DFT results

Q: What does DFT-LDA give for Cu4CaSrO4 [I-4m2, #119]?
A: The electron effective mass is 0.45 m_0.

Q: What does SOGGA11 give for Si on the Ga site (Si_Ga) in GaRh7 [Fm-3m, #225] (on 1 of 4 sublattice sites)?
A: The substitution energy E_sub is -0.06 eV.

Task: estimate the r2SCAN meta-GGA result for Ag2Au8Zn [C2/m].
Answer: real permittivity ε′ at 633 nm -15 and imaginary relative permittivity (2nk) at 633 nm 3.0

Task: estimate the r2SCAN meta-GGA result for MnAl5 [P-62m] (+0.5% biaxial strain in the (0001) plane).
Answer: lowest zone-centre optic mode frequency (negative when imaginary) 181.3 cm⁻¹

Task: estimate the r2SCAN+rVV10 result for BiRuO5 [P1].
Answer: conduction-band effective mass 37° off the bc-plane normal 1.0 m_0 and electron effective mass along a direction 31° from [100] 5.6 m_0

Q: What does r2SCAN+rVV10 give for Bi2ZnCa [I4/mmm, #139]?
A: The interband contribution to ε2 at 0.5 eV is 26, the interband contribution to ε2 at 0.75 eV is 19, the interband contribution to ε2 at 1 eV is 8.6, the interband contribution to ε2 at 1.25 eV is 5.3, the interband contribution to ε2 at 1.5 eV is 6.9 and the interband contribution to ε2 at 2 eV is 14.

Q: What does r2SCAN+rVV10 give for C2H12F6N2Si [C2/c] (at 3 GPa)?
A: The computed VBM–CBM gap is 7.88 eV.

Task: estimate the HSE06 with r2SCAN's spin-orbit shift result for the MgBr2/ZrS2 vdW heterojunction.
Answer: computed band gap of ZrS2 1.98 eV and computed band gap of MgBr2 5.90 eV

Q: What does r2SCAN meta-GGA give for Sn3InPd4Sr2 [P-4m2, #115]?
A: The 4d-projected local density of states at the Fermi level per eV per strontium atom is 0.51, the 4d-projected local density of states at the Fermi level per eV per palladium atom is 0.25, the 5s-projected local density of states at the Fermi level per eV per indium atom is 0.055, the 5p-projected local density of states at the Fermi level per eV per indium atom is 0.59, the 5s-projected local density of states at the Fermi level per eV per tin atom is 0.053 and the 5p-projected local density of states at the Fermi level per eV per tin atom is 0.62.

Task: estimate the r2SCAN meta-GGA result for PdRh3Sr2Sb4 [P-4m2, #115].
Answer: Sb 5p orbital occupancy per atom 3.6 and normalized first moment of the occupied Sb 5p projected density of states about EF -3.55 eV

Q: What does HSE06 + SOC give for InAsS3 [Cmc21]?
A: The Seebeck coefficient Sa of the undoped material at 900 K is -291 μV K⁻¹, the intrinsic Sbb(900 K) is -854 μV K⁻¹ and the intrinsic c-axis thermopower at 900 K is 266 μV K⁻¹.

Task: estimate the r2SCAN meta-GGA result for Ba2Sr6MnTi7O22 [Cmm2].
Answer: Weiss temperature θW 61 K